Simulation summary

At the r²SCAN level, CaScMg7Sn [Amm2] shows a volume of the conventional unit cell (40 atoms) of 974.8 Å³.

At the GGA-PBEsol level, BiSeO [I4/mmm] shows a conventional cell volume (12 atoms) of 243.1 Å³.

According to r²SCAN, Ga5Sb3As2 [C2] has a unit cell volume of 525.8 Å³, a number of formula units Z of 2 and a volume per atom of 26.29 Å³.

At the HSE level, rock-salt hafnium nitride [Fm-3m] shows a unit cell volume of 92.32 Å³, a number of formula units Z of 4 and a volume per atom of 11.54 Å³.

According to GGA-PBEsol, Zr4MnRh3 [P4/mmm] has a unit cell volume (8 atoms) of 134.1 Å³.

According to r²SCAN, Cu2ZnGa2S5 [Cm] has a volume of the conventional unit cell (20 atoms) of 375.9 Å³.

At the WC level, SrMg2Ag3 [P6/mmm] shows a cell volume of 134.0 Å³, a number of atoms in the cell of 6 and a volume per atom of 22.34 Å³.

At the PET-OMat-S (machine-learned potential) level, Mg2HgZn3Se6 [P3m1] shows a unit-cell volume of 310.6 Å³ and a number of atoms in the cell of 12.

At the CHGNet 0.3.0 (machine-learned potential) level, NaFeO3 [R-3c] (remark: not the ground state) shows a unit-cell volume (hexagonal axes, 30 atoms) of 328.9 Å³ and a volume per atom of 10.96 Å³.

According to r²SCAN, Rb3Ho(BO3)2 [P-3m1] has a unit cell volume of 191.2 Å³ and a number of atoms in the cell of 12.

According to r²SCAN, Zn2PI [I-42d] has a conventional cell volume of 411.0 Å³ and a number of atoms in the cell of 16.

At the GGA-PBEsol level, CdMg2OTe2 [C222] shows a conventional cell volume (12 atoms) of 268.9 Å³ and a volume per atom of 22.41 Å³.

According to GGA-PBEsol, FePO [P21/c] has a unit-cell volume of 125.1 Å³ and a number of formula units Z of 4.

At the LAK level, CdI2-type tin diselenide shows a unit cell volume (3 atoms) of 85.26 Å³ and a volume per atom of 28.42 Å³.

At the MACE-MPA-0+D3(BJ) (machine-learned potential) level, Ga4N3Cl3 [Cm] shows a volume of the conventional unit cell (Z = 2) of 390.1 Å³.

According to r²SCAN, Co2BeGe [P-6m2] has a unit cell volume of 43.80 Å³ and a number of formula units Z of 1.